According to r²SCAN+rVV10, rhombohedral Br12 La7 Pd1 in R$\bar{3}$, no. 148 has a nearest neighbours (La–Pd) of 2.89 Å and a nearest neighbours (La–Br) of 3.03 Å. According to r²SCAN+rVV10, triclinic C$_{24}$H$_{24}$N$_2$O$_8$ in P$\bar{1}$, no. 2 has a nearest neighbours (H–N) of 1.03 Å, a nearest neighbours (C–H) of 1.08 Å, a nearest neighbours (C–O) of 1.21 Å and a nearest neighbours (C–C) of 1.36 Å. At the r²SCAN+rVV10 level, triclinic C$_{24}$H$_{26}$Cd$_2$N$_4$O$_{10}$ in P$\bar{1}$, no. 2 shows a nearest neighbours (Cd–O) of 2.22 Å. At the r²SCAN level, tetragonal Al1 Cr2 Mn3 in P4/mmm, no. 123 shows a nearest neighbours (Cr–Mn) of 2.61 Å and a nearest neighbours (Mn–Al) of 2.67 Å. At the r²SCAN level, cubic Co6 Ga2 Y3 in Im$\bar{3}$m, no. 229 shows a nearest neighbours (Co–Ga) of 2.48 Å and a nearest neighbours (Y–Co) of 2.79 Å. According to r²SCAN+rVV10, monoclinic Ca1 P1 Rb1 Se4 in P2$_1$/m, no. 11 has a nearest neighbours (P–Se) of 2.20 Å, a nearest neighbours (Ca–Se) of 2.96 Å and a nearest neighbours (Rb–Se) of 3.43 Å. At the r²SCAN+U+rVV10 level, Cu2MoBr6 in C2/m shows a nearest neighbours (Cu–Br) of 2.38 Å and a nearest neighbours (Mo–Br) of 2.61 Å. According to r²SCAN, monoclinic In2 S7 Sn3 in P2$_1$/m, no. 11 has a nearest neighbours (Sn–S) of 2.55 Å and a nearest neighbours (In–S) of 2.56 Å.